Computed values

* lizardite (Mg₃H₄Si₂O₉) in P31m, two-dimensional crystal, N = 2 layers: HSE06+D3 cleavage energy 1.0 J/m2
* ZrHfS₂Se₂ in C2/m, two-dimensional crystal, N = 3 layers: PET-OMAD-S+D3(BJ) (machine-learned potential) cleavage energy 0.7 J/m2